r2SCAN meta-GGA gives Ag5Pt3 [Cmmm, #65] (under +6.75% shear between [100] and [010]) a mean density of states in a window of roughly ±0.2 eV centred on EF of 0.423 states/eV per atom, a strain energy of 13.22 meV atom⁻¹ and a σ_shear of 3.887 GPa. DFT-LDA gives ScSe [P63/mmc] a mean density of states in a window of roughly ±0.2 eV centred on EF of 0.650 states/eV per atom and a mean Fermi velocity ⟨vF⟩ of 3.795 10⁵ m/s. PBEsol+SOC gives Fe3Mo [I4/mmm, #139] (remark: doubtful) a mean density of states in a window of roughly ±0.2 eV centred on EF of 1.140 states/eV per atom, a highest spin moment of any atom of 0.869 Bohr magnetons and a magnitude of the largest atomic orbital magnetic moment of 0.031 Bohr magnetons. SG4 predicts that a (001) film of Pb8Te (about 10 Å thick, with Sn for the outermost Pb) has a mean density of states in a window of roughly ±0.2 eV centred on EF of 0.520 states/eV per atom. DFT (PBEsol) gives ZnBa2Ge [Fm-3m, #225] (fixed Ba2ZnSn cell) a mean density of states in a window of roughly ±0.2 eV centred on EF of 0.144 states/eV per atom. DFT (PBEsol) predicts that monoclinic V6C5(110) surface [C2/m, #12] (4.2 Å slab) has a mean density of states in a window of roughly ±0.2 eV centred on EF of 0.905 states/eV per atom. DFT-LDA gives Ga2In3N4As [R3m, #160] a mean density of states in a window of roughly ±0.2 eV centred on EF of 0.044 states/eV per atom. GAM gives Sn4Si3C [P3m1, #156] (+2.25% biaxial strain in (0001), no Poisson relaxation) a mean density of states in a window of roughly ±0.2 eV centred on EF of 0.088 states/eV per atom, a strain energy of 10.50 meV atom⁻¹ and a mean biaxial stress (tension positive) of 3.032 GPa. r2SCAN+rVV10 gives WOF3 [Cmcm, #63] ((100) biaxial strain, ε = +0.8%) a mean density of states in a window of roughly ±0.2 eV centred on EF of 0.756 states/eV per atom, a strain energy of 2.149 meV atom⁻¹ and a mean biaxial stress (tension positive) of 3.485 GPa. WC gives Al4Cu2Ag(100) surface [I4mm, #107] (4.1 Å slab) (remark: doubtful: the cell's symmetry or starting geometry may have kept it from a lower structure) a mean density of states in a window of roughly ±0.2 eV centred on EF of 0.379 states/eV per atom. DFT (PBEsol) gives HgPb3Te4 [P4/mmm, #123] (at 6 gigapascals) (remark: doubtful: the average over energy may be far from the value at the Fermi level itself, and can even change the other way) a mean density of states in a window of roughly ±0.2 eV centred on EF of 0.296 states/eV per atom. SOGGA predicts that Ag2RhSr4 [C2/m, #12] has a mean density of states in a window of roughly ±0.2 eV centred on EF of 0.611 states/eV per atom. DFT (PBEsol) predicts that MoAlB4 [P6/mmm] has a mean density of states in a window of roughly ±0.2 eV centred on EF of 0.378 states/eV per atom, a Hill-averaged shear modulus GH of 143.4 GPa, a Hill-averaged Young's modulus of 358.8 GPa, an elastic modulus C11 of 586.8 GPa, an elastic modulus C12 of 160.5 GPa and an elastic modulus C13 of 68.94 GPa. HSE06 hybrid DFT predicts that SnFe8(001) surface [I4/mmm, #139] (3.6 Å slab) has a mean density of states in a window of roughly ±0.2 eV centred on EF of 0.229 states/eV per atom, a DOS spin polarization near EF of -14.44 % and a highest spin moment of any atom of 3.194 Bohr magnetons. r2SCAN+rVV10 gives Ni2Ag3 [R-3m] a mean density of states in a window of roughly ±0.2 eV centred on EF of 0.759 states/eV per atom and a DOS spin polarization near EF of -62.51 %. BEEF-vdW gives TiNb5C6(010) surface [C2/m, #12] (14.1 Å slab) a mean density of states in a window of roughly ±0.2 eV centred on EF of 0.382 states/eV per atom.